Computed values

PtBr4 [I41/a, tetragonal], gap: HSE06 / the Bethe-Salpeter equation (on r2SCAN's bands) / BSE binding energy of the lowest singlet exciton: 0.373 eV / E(first bright exciton) − E(S1): 5 meV / total oscillator strength density of the lowest-lying bright exciton: 0.24 per nm³ / first bright exciton's oscillator strength in its most strongly absorbed polarisation: 0.4 per nm³ / singlet–triplet exchange splitting of the lowest exciton: 249.3 meV
NbLiO2F2 [I-4m2, tetragonal], gap: G0W0 / the Bethe-Salpeter equation (on r2SCAN's bands) / BSE binding energy of the lowest singlet exciton: 0.739 eV / E(first bright exciton) − E(S1): 0.000 meV / total oscillator strength density of the lowest-lying bright exciton: 5.09 per nm³ / first bright exciton's oscillator strength in its most strongly absorbed polarisation: 7.6 per nm³ / singlet–triplet exchange splitting of the lowest exciton: 87.2 meV